Calculated properties

Formula, Symmetry, System, Theory, Result, experiment
lithium silver hafnium sulfide (LiAg3HfS4), P-43m, -, HSE06, enthalpy of formation -0.9 eV atom⁻¹, -
lithium palladium bromide (Li3Pd2Br7), P-1, no spin, r2SCAN+rVV10, average volume per atom 25 Å³/atom, -
scandium titanium aluminum carbide (Sc2TiAlC4), Immm, -, r2SCAN, D_calc 4.02 g/cc; atomization energy per atom 6.37 eV atom⁻¹; DOS at the Fermi level 0.37 per eV per atom, -
Bi2Cl6Cs3F3, P-3m1, -, r2SCAN+rVV10, D_calc 4.57 g/cc; energy above the lowest-energy combination of other phases 46 meV/atom; atomization energy per atom 3.41 eV atom⁻¹, -
O12P2Sb2SiTe, P2_1/m, -, r2SCAN+rVV10, average volume per atom 13 Å³/atom, -
MgIn3 intermetallic, Pmmn, -, PBE, D_calc 5.94 g/cc; energy above the lowest-energy combination of other phases 18 meV/atom; atomization energy per atom 2.14 eV atom⁻¹; DOS at the Fermi level 0.49 per eV per atom, -
MgZr3N4, Pm-3m, -, r2SCAN, calculated E_gap 0.0 eV, -
aluminum vanadium oxide (Al2V6O9), C2/m, -, r2SCAN+U, maximum magnetic moment on an individual atom 2.15 μB; μ0M 0.00 T; E(lowest non-FM order) − E(FM) -346 meV per magnetic atom, -
ReAl6, Cmcm, -, r2SCAN+rVV10, D_calc 5.18 g/cc; energy above the lowest-energy combination of other phases 19 meV/atom; atomization energy per atom 4.55 eV atom⁻¹; DOS at the Fermi level 0.20 per eV per atom, density = 5.1 g/cm³ (X-ray)
arsenopyrite-type AsFeSe, -, temperature: 300, r2SCAN, "4-phonon to total scattering rate ratio for heat-carrying modes (phonon BTE, r2SCAN, 300 K) 3 %; Λ at κ_cum/κL = 0.5 (r2SCAN phonon BTE, 300 K) 69.6 nm", -
Cl2O4, P212121, -, r2SCAN+D4, average volume per atom 17 Å³/atom, -
HLiO3PTl, C2, -, r2SCAN+rVV10, D_calc 5.12 g/cc; energy above the lowest-energy combination of other phases 1 meV/atom; atomization energy per atom 4.44 eV atom⁻¹, "density = 4.91 g/cm³ (monoclinic, single crystal)"